DFT results

* tetragonal CdAg5 [P4/mmm]: PET-OMAD-S (machine-learned potential) cell volume (6 atoms) 102.7 Å³, volume per atom 17.12 Å³
* tetragonal In3AuSb4 [I-42m]: vdW-DF volume of the conventional unit cell (16 atoms) 602.8 Å³
* tetragonal MgMnUO6 [P4_2nm]: r2SCAN+U unit-cell volume 205.4 Å³, number of formula units Z 2
* monoclinic K3BP2 [C2/c]: WC cell volume (Z = 4) 672.5 Å³
* orthorhombic Ge3TiO8 [Cmmm]: SevenNet-0 (machine-learned potential) (remark: doubtful: it relaxed to a cell whose proportions differ from the given one's by over 8%) unit cell volume (24 atoms) 269.5 Å³
* tetragonal NaAgS [P4/nmm]: r2SCAN0 cell volume (6 atoms) 117.4 Å³
* rhombohedral Ta4TiC5 [R-3m]: PET-OMat-S (machine-learned potential) volume of the conventional unit cell (hexagonal axes) 331.3 Å³, number of atoms in the cell 30
* L12 FePt3 [Pm-3m]: GGA-PBE (remark: not the ground state) volume of the conventional unit cell (Z = 1) 59.69 Å³
* rhombohedral Ti3S [R-3c]: SevenNet-0 (machine-learned potential) (remark: doubtful: it relaxed to a cell whose proportions differ from the given one's by over 8%) conventional cell volume (hexagonal axes, Z = 6) 400.6 Å³
* FeB-type HfSi [Pnma]: GGA-PBE conventional cell volume 137.2 Å³, number of atoms in the cell 8, volume per atom 17.15 Å³
* Na2CsNbO4 [I-42m]: BLYP+D3(BJ) unit-cell volume 281.6 Å³, number of atoms in the cell 16
* Nb [Im-3m]: GGA-PBEsol volume of the conventional unit cell 34.88 Å³, number of atoms in the cell 2, volume per atom 17.44 Å³
* SiGe7 [P3m1]: r²SCAN unit cell volume 179.2 Å³, number of formula units Z 1, volume per atom 22.40 Å³
* orthorhombic WPtSi [Pnma]: GGA-PBEsol unit cell volume (Z = 4) 171.6 Å³, volume per atom 14.30 Å³
* tetragonal MoMnCo4Ga2 [P4/mmm]: r²SCAN unit cell volume 98.24 Å³, number of atoms in the cell 8
* orthorhombic CaSc4InN3 [Cmcm]: r²SCAN unit cell volume 596.5 Å³, number of formula units Z 4